First-principles data

crystal  symmetry  functional  result
tetragonal LaMg9Zn2  I41/amd, #141  DFT-r2SCAN  cell volume per atom 22.4 Å³/atom
tetragonal La2Pd3AuAl4  P-4m2, #115  DFT-r2SCAN  hyperbolic spectral bandwidth Δ(ħω) 0.00 eV; mean interband ε″ (800–2500 nm) 37
rhombohedral Ca2Pt3Ga  R-3m, #166  DFT-r2SCAN  average Bader volume of Ca 12.8 Å3; average Bader volume of Pt 23.6 Å3; average Bader volume of Ga 14.5 Å3
monoclinic MnAs4  C2/m, #12  DFT-r2SCAN  g(E_F) 0.35 per eV per atom